[r2SCAN] Sc4GaGeN2 [P-6m2]: magnitude of the Ge quadrupole coupling constant = 112 MHz, position of the highest-frequency peak in the germanium NQR spectrum = 18.7 MHz, principal component of the electric field gradient at the nitrogen site = 0.26 ×10²¹ V/m², nitrogen electric field gradient (EFG) asymmetry parameter = 0.00, magnitude of the N quadrupole coupling constant = 0.129 MHz, position of the highest-frequency peak in the nitrogen NQR spectrum = 0.097 MHz
[r2SCAN+D3(BJ)] Bi2Te3-type In2Te3, I(Te) (6-fold site), 1 in 21: energy of substitution = -1.0 eV